ZrNiSi (Imm2)
functional: MS1
remark: doubtful: it includes the strain energy of another functional's geometry
energy of formation: -0.8 eV per atom